DFT results

Q: What does PET-OMat-S (machine-learned potential) give for Y4Se3S3 (No. 26)?
A: The unit-cell volume is 467.2 Å³, the number of formula units Z is 2 and the volume per atom is 23.36 Å³.

Task: estimate the r2SCAN result for CdIrGd4 (No. 216).
Answer: unit-cell volume (96 atoms) 2590 Å³